Simulation summary

tantalum tungsten nitride (TaW4N5) in Cm, No. 8, neutral oxygen at an interstitial site (O(i)), 30-atom cell, chemical potentials of the pure elements; r2SCAN meta-GGA; formation energy E_f: 3.43 eV
iridium molybdenum oxide (IrMoO5) in C2/c, No. 15; r2SCAN+rVV10 (remark: the magnetic order is undecided); largest local moment: 0.09 μ_B; spontaneous magnetization: 0.03 T; absolute DOS spin polarization at E_F: 62 %
amorphous Zr2Al2O7, interstitial B; HSE06 hybrid DFT (remark: this method missed its lab check; a learned potential made the glass; only 2 of 6 sites gave a value); standard deviation over sites of the vertical charge transition level above the VBM, charge +2 to +1: 0.22 eV
scandium bismuth sulfide (ScBiS2) in P1, No. 1; GGA-PBEsol (remark: without LO-TO splitting); highest Γ-point phonon frequency: 329 cm-1
ZrVBr6 in P-31m; r2SCAN+U+rVV10; electron DOS mass m_de: 4.4 m0; conduction band effective density of states N_c at 300 K: 2.3e+20 per cm³; gap to the next-higher conduction band in the same spin channel: 0.33 eV; hole effective mass m_h*: 27 m0; effective hole mass for density of states calculations: 18 m0; valence band effective density of states N_v at 300 K: 2e+21 per cm³
Y-Ni-Zn compound Y4NiZn in F-43m, No. 216; r2SCAN meta-GGA; absolute value of eQV_zz/h at the zinc nucleus: 2.53 MHz; max. NQR freq. (Zn): 0.759 MHz
crystalline RuV/a-ZrO2 stack, interfacial oxygen 4.5 nm⁻²; r2SCAN meta-GGA (remark: a learned potential made the glass); vacuum work function of the electrode cleaved from the insulator: 5.218 eV; ideal work of separation with unrelaxed surfaces: 3.219 J/m²
BaSrMgSbAs in Cmc21; r2SCAN+rVV10; principal EFG component V_zz at the Sb site: -13.6 ×10²¹ V/m²; η_Q(Sb): 0.97; absolute value of eQV_zz/h at the antimony nucleus: 179 MHz; max. NQR freq. (Sb): 47.5 MHz; principal EFG component V_zz at the As site: -6.35 ×10²¹ V/m²; η_Q(As): 0.67